According to PET-OMAD-S (machine-learned potential), tetragonal Ga4InLiSe8 [P-42m] has a conventional cell volume of 344.2 Å³ and a number of atoms in the cell of 14.
At the PET-OMat-S (machine-learned potential) level, rhombohedral ordered Mg0.4Cd0.6S [R3m] shows a unit cell volume (hexagonal axes) of 747.4 Å³ and a number of atoms in the cell of 30.
According to r²SCAN, orthorhombic AlIn4PAs4 [Imm2] has a unit-cell volume of 534.2 Å³ and a number of atoms in the cell of 20.
At the PET-OMat-S (machine-learned potential) level, Ti2PdNi3Al2 [P-4m2] shows a cell volume V (8 atoms) of 107.4 Å³.